## rhombohedral Y8P3Te3S (space group R-3m, rhombohedral)
r²SCAN+rVV10 results
average QTAIM atomic volume of Y: 18.6 Å^3
average QTAIM atomic volume of P: 32.3 Å^3
average QTAIM atomic volume of Te: 40.3 Å^3
average QTAIM atomic volume of S: 28.4 Å^3

## orthorhombic CrRuO4 (chromium ruthenium oxide) (space group Cmmm, orthorhombic)
r²SCAN+U results
average QTAIM atomic volume of Cr: 7.2 Å^3
average QTAIM atomic volume of Ru: 10.1 Å^3
average QTAIM atomic volume of O: 10.9 Å^3